Computed values

## K₅H₄Cl (No. 71)
DFT (PBEsol) results
unit cell volume (20 atoms): 485.3 Å³
volume per atom: 24.26 Å³

## NbTiN₂ (No. 123)
DFT (PBEsol) results
unit cell volume: 39.80 Å³
number of formula units Z: 1

## rock-salt RbH (Fm-3m)
DFT (PBEsol) results
unit cell volume (Z = 4): 208.2 Å³
volume per atom: 26.02 Å³

## cubic double perovskite Sr2MnWO6 (Fm-3m)
PET-OMat-S (machine-learned potential) results
unit cell volume (Z = 4): 543.0 Å³